When gamma-TeO2 (uniaxially strained by -1% along [001]) is calculated with HSE06, the longest distance from O to its first shell of neighbours is 2.066 Å and the mean transverse strain is 0.258 %. We ran r²SCAN on La2Ag2Au3 (Cmcm) and found that its states at the Fermi level per eV per atom of its element (La 5d) is 0.99, its states at the Fermi level per eV per atom of its element (La 4f) is 0.12, its states at the Fermi level per eV per atom of its element (Ag 4d) is 0.032 and its states at the Fermi level per eV per atom of its element (Au 5d) is 0.055. When orthorhombic V2Hf2CN2 (Imm2, No. 44) is calculated with PET-OMat-S (machine-learned potential) (remark: without LO-TO splitting), the top optical phonon is 665 cm⁻¹. We ran r²SCAN on monoclinic Hf2ON2 (P2_1/c, No. 14) and found that its energy of formation is -2.38 eV per atom. We ran SCAN on tetragonal SnZnP2 (P-4m2, No. 115) and found that its volume is 22.5 Å³ per atom. When A-site-ordered perovskite Ru4Cu3SrO12 is calculated with r²SCAN, the mean Bader basin volume (Sr) is 13.8 Å³, the mean Bader basin volume (Cu) is 9.3 Å³, the mean Bader basin volume (Ru) is 10.6 Å³ and the mean Bader basin volume (O) is 10.2 Å³. When hexagonal Zn2NiZr6 (P-62m, No. 189) is calculated with r²SCAN, the states at the Fermi level per eV per atom of its element (Zr 4d) is 1.05, the states at the Fermi level per eV per atom of its element (Ni 3d) is 0.27 and the states at the Fermi level per eV per atom of its element (Zn 3d) is 0.023. When monoclinic Au6AgHf (C2/m, No. 12) is calculated with r²SCAN, the interband ε2 (0.5 eV) is 65, the interband ε2 (0.75 eV) is 45, the interband ε2 (1 eV) is 32, the interband ε2 (1.25 eV) is 33, the interband ε2 (1.5 eV) is 24 and the interband ε2 (2 eV) is 17.